F9 Li1 Te2 (space group #2) was studied in r2SCAN, where its energy above hull equals 10 meV/atom, its cohesive energy equals 3.56 eV/atom, its density equals 4.35 g/cm³ and its formation energy with spin-orbit coupling equals -2.380 eV/atom.

Within r2SCAN+rVV10, Cl6 Na1 Te1 Tl1 (space group #163) is found to have an energy above hull of 37 meV/atom, a cohesive energy of 2.72 eV/atom, a density of 3.43 g/cm³ and a formation energy with spin-orbit coupling of -1.152 eV/atom.

Within r2SCAN, Cr1 La4 O1 S6 (space group #8) is found to have an energy above hull of 31 meV/atom, a cohesive energy of 5.74 eV/atom and a density of 5.07 g/cm³.

Within r2SCAN+rVV10, Ag2 Cu1 Fr1 Se2 (space group #12) is found to have an energy above hull of 63 meV/atom, a density of 5.74 g/cm³ and a formation energy with spin-orbit coupling of -0.457 eV/atom.

Cs1 Li1 Np1 O3 (space group #63) was studied in r2SCAN+U, where its energy above hull equals 0.0 meV/atom and its density equals 6.71 g/cm³.

I2 K1 Rb1 (space group #166) was studied in r2SCAN+rVV10, where its energy above hull equals 1 meV/atom, its cohesive energy equals 2.87 eV/atom, its density equals 3.43 g/cm³ and its formation energy with spin-orbit coupling equals -1.687 eV/atom.

Within r2SCAN+U, Ag2 Co1 F6 (space group #14) is found to have an energy above hull of 64 meV/atom and a density of 5.06 g/cm³.

I3 K1 P1 (space group #2) was studied in r2SCAN+rVV10, where its energy above hull equals 43 meV/atom, its cohesive energy equals 2.44 eV/atom, its density equals 3.74 g/cm³ and its formation energy with spin-orbit coupling equals -0.665 eV/atom.

Within r2SCAN+rVV10, Cs1 Li1 Te4 Y2 (space group #63) is found to have an energy above hull of 29 meV/atom, a cohesive energy of 4.21 eV/atom, a density of 5.09 g/cm³ and a formation energy with spin-orbit coupling of -1.566 eV/atom.

Within r2SCAN+rVV10, Ga2 Mg2 S2 Se3 (space group #164) is found to have an energy above hull of 4 meV/atom, a cohesive energy of 3.80 eV/atom and a density of 4.10 g/cm³.

elpasolite Rb2NaFeF6 was studied in r2SCAN+U, where its energy above hull equals 0.0 meV/atom and its density equals 4.01 g/cm³.

O3 Si1 Zn1 (space group #72) was studied in r2SCAN, where its energy above hull equals 39 meV/atom, its cohesive energy equals 5.38 eV/atom and its density equals 3.80 g/cm³. In the lab, O3 Si1 Zn1 (ilmenite, R-3) shows a density of 5.253 g/cm³ (X-ray density, powder X-ray diffraction).

Within r2SCAN+U+rVV10, Cl6 Pb1 V2 (space group #162) is found to have an energy above hull of 33 meV/atom, a density of 3.91 g/cm³ and a formation energy with spin-orbit coupling of -1.477 eV/atom.

Cs1 O5 Os1 Sr2 (space group #71) was studied in r2SCAN, where its energy above hull equals 0.0 meV/atom, its cohesive energy equals 5.15 eV/atom, its density equals 6.72 g/cm³ and its formation energy with spin-orbit coupling equals -2.193 eV/atom.

Within r2SCAN, Ac1 As2 O8 Rh1 (space group #12) is found to have an energy above hull of 42 meV/atom, a cohesive energy of 4.96 eV/atom, a density of 6.11 g/cm³ and a formation energy with spin-orbit coupling of -1.839 eV/atom.

Within r2SCAN+rVV10, C6H4Ag2N2O5 (space group #14) is found to have an energy above hull of 235 meV/atom, a cohesive energy of 4.98 eV/atom and a density of 3.46 g/cm³.

Within r2SCAN, Ba2 Ca1 F6 (space group #71) is found to have an energy above hull of 43 meV/atom, a cohesive energy of 5.43 eV/atom and a density of 4.51 g/cm³.

Within r2SCAN+U+rVV10, I6 Ti1 V1 (space group #162) is found to have an energy above hull of 11 meV/atom, a density of 4.95 g/cm³ and a formation energy with spin-orbit coupling of -0.736 eV/atom.

Rb2NaTiCl6 (space group C2/m) was studied in r2SCAN+U+rVV10, where its energy above hull equals 7 meV/atom and its density equals 2.75 g/cm³.

LaCrIrO6 (space group P-31c) was studied in r2SCAN+U, where its energy above hull equals 58 meV/atom, its density equals 6.73 g/cm³ and its formation energy with spin-orbit coupling equals -2.175 eV/atom.

Within r2SCAN+rVV10, C28H14Cl2N4 (space group #2) is found to have an energy above hull of 317 meV/atom, a cohesive energy of 5.55 eV/atom and a density of 1.57 g/cm³.

Cl2 Se1 Sr2 (space group #166) was studied in r2SCAN+rVV10, where its energy above hull equals 67 meV/atom, its cohesive energy equals 4.49 eV/atom and its density equals 3.49 g/cm³.

Within r2SCAN, Ir2 Mn1 Na2 S6 (space group #12) is found to have an energy above hull of 33 meV/atom, a cohesive energy of 4.24 eV/atom, a density of 5.31 g/cm³ and a formation energy with spin-orbit coupling of -0.845 eV/atom.

Al1 Ba2 La1 S5 (space group #36) was studied in r2SCAN+rVV10, where its energy above hull equals 45 meV/atom, its cohesive energy equals 5.27 eV/atom and its density equals 4.07 g/cm³.

Within r2SCAN, Ga1 H1 P1 Rb1 (space group #156) is found to have an energy above hull of 0.0 meV/atom, a cohesive energy of 2.80 eV/atom and a density of 3.64 g/cm³.

K1 O5 Pu1 V1 (space group #15) was studied in r2SCAN+U, where its energy above hull equals 52 meV/atom and its density equals 5.21 g/cm³.

Within r2SCAN, Cs1 F6 K1 Pu1 (space group #163) is found to have an energy above hull of 66 meV/atom, a cohesive energy of 4.63 eV/atom, a density of 4.00 g/cm³ and a formation energy with spin-orbit coupling of -3.526 eV/atom.

Ag1 S3 Sn1 Y1 (space group #12) was studied in r2SCAN, where its energy above hull equals 83 meV/atom, its cohesive energy equals 4.31 eV/atom, its density equals 5.03 g/cm³ and its formation energy with spin-orbit coupling equals -1.120 eV/atom.

Within r2SCAN, Ag3 Cl6 Rh1 (space group #14) is found to have an energy above hull of 14 meV/atom, a cohesive energy of 2.91 eV/atom and a density of 4.99 g/cm³.

H4 N1 O4 Rb1 S1 (space group #62) was studied in r2SCAN, where its energy above hull equals 4 meV/atom, its cohesive energy equals 3.90 eV/atom and its density equals 2.69 g/cm³.

Within r2SCAN, Nb1 O6 Ra2 Yb1 (space group #225) is found to have an energy above hull of 0.0 meV/atom, a cohesive energy of 6.08 eV/atom, a density of 8.85 g/cm³ and a formation energy with spin-orbit coupling of -3.244 eV/atom.

Within r2SCAN+U, YPu2F11 (space group Ibam) is found to have an energy above hull of 48 meV/atom and a density of 5.62 g/cm³.